{"formula": "AgN2O6", "sg": "C2/c, no. 15", "xc": "r2SCAN+rVV10", "net magnetization [Bohr magnetons per atom]": 0.00}
{"formula": "Ni6OF11", "sg": "P1", "xc": "r2SCAN+U", "stiffness coefficient c11 [GPa]": 143, "stiffness coefficient c12 [GPa]": 110, "stiffness coefficient c13 [GPa]": 101, "stiffness coefficient c22 [GPa]": 167, "stiffness coefficient c23 [GPa]": 92.4, "stiffness coefficient c33 [GPa]": 202}
{"formula": "BaCsB3O6", "sg": "P321, no. 150", "case": "Va_O defect, site 6g at 0.09 0.5 0.7", "xc": "HSE06", "remark": "further charges may be stable", "(+2/0) level relative to the valence band maximum [eV]": 2.87, "(+2/0) level's depth below the conduction band minimum [eV]": 2.79}
{"formula": "Zn2AuBa8", "sg": "C2/m, no. 12", "xc": "r2SCAN", "density of states at the Fermi level with spin-orbit coupling [per eV per atom]": 0.84}
{"formula": "Al2Hf3B4", "sg": "R32, no. 155", "case": "+1.6% uniaxial strain along [1-100], other dimensions held", "xc": "PBEsol", "remark": "without LO-TO splitting", "ω_max(Γ) [cm-1]": 736}
{"formula": "Ca2LaSbO6", "sg": "P21/c", "xc": "r2SCAN", "EFG tensor eigenvalue V_zz for Ca [×10²¹ V/m²]": -3.29, "Ca-site field-gradient asymmetry parameter": 0.70, "absolute value of eQV_zz/h at the calcium nucleus [MHz]": 3.24, "highest-frequency Ca NQR line [MHz]": 0.659, "EFG tensor eigenvalue V_zz for La [×10²¹ V/m²]": -14.3, "La-site field-gradient asymmetry parameter": 0.80}
{"formula": "SnAu2Sc", "sg": "Cmcm, no. 63", "xc": "r2SCAN", "scandium 3d occupation number per atom": 1.8, "occupied Sc 3d band center relative to the Fermi level [eV]": -2.72, "gold 5d occupation number per atom": 9.6, "occupied Au 5d band center relative to the Fermi level [eV]": -5.39, "tin 5s occupation number per atom": 1.6, "occupied Sn 5s band center relative to the Fermi level [eV]": -7.55}
{"formula": "Y2Ni6B", "sg": "Fm-3m", "xc": "r2SCAN", "reflectance (λ = 450 nm) [%]": 50, "reflectance (λ = 550 nm) [%]": 57, "reflectance (λ = 633 nm) [%]": 55, "reflectance (λ = 650 nm) [%]": 55}
{"formula": "SnZrMg14", "sg": "Amm2, no. 38", "xc": "r2SCAN", "partial DOS of Zr 4d states at E_F per eV and Zr atom": 1.63, "partial DOS of Sn 5s states at E_F per eV and Sn atom": 0.033, "partial DOS of Sn 5p states at E_F per eV and Sn atom": 0.26}
{"formula": "Fm-3m Al (100)/R-3m B6O (10-11) interface", "xc": "r2SCAN+rVV10", "remark": "this method failed a lab check: work of separation", "work of separation [J/m²]": 3.12}
{"formula": "Ru3HfSc2", "sg": "P-3m1, no. 164", "xc": "r2SCAN", "mean net atomic charge of Sc from Bader analysis [e]": 1.50, "mean net atomic charge of Hf from Bader analysis [e]": 1.48, "mean net atomic charge of Ru from Bader analysis [e]": -1.49}
{"formula": "ZrTe2", "sg": "R-3m, no. 166", "case": "-0.5% biaxial strain in the (0001) plane", "xc": "BEEF-vdW", "lowest optical phonon frequency at Γ (imaginary shown as negative) [cm-1]": 94.25}
{"formula": "IrRu", "sg": "Pmma, no. 51", "case": "(0 0 1) slab, 14.1 Å film", "xc": "HISS", "average DOS within approximately ±0.2 eV of the Fermi level [states/eV per atom]": 0.727}
{"formula": "Hg2SnSiP4", "sg": "I-4", "xc": "r2SCAN shifted to the HSE06 gap", "ordinary index n_o at 589 nm (E ⊥ c)": 4.36, "refractive index n_c at 589 nm": 4.39}
{"formula": "Bi3Zr13", "sg": "Amm2, no. 38", "xc": "r2SCAN", "partial DOS of Zr 4d states at E_F per eV and Zr atom": 1.03, "partial DOS of Bi 6s states at E_F per eV and Bi atom": 0.025, "partial DOS of Bi 6p states at E_F per eV and Bi atom": 0.18}
{"formula": "Sr2As2O2Se3", "sg": "C2/m", "xc": "AK13", "relative permittivity ε_r (electronic contribution, averaged over directions)": 9.730, "polarization-averaged long-wavelength refractive index": 3.119}